Task: estimate the r2SCAN+rVV10 result for Cs5K3Cl8 in R-3m, no. 166.
Answer: energy above hull 43 meV/atom, cohesive energy 3.35 eV/atom and density 2.97 g/cm³

Q: What does r2SCAN+U give for CsCrW2O8 in P-3m1, no. 164?
A: The energy above hull is 46 meV/atom and the density is 4.99 g/cm³.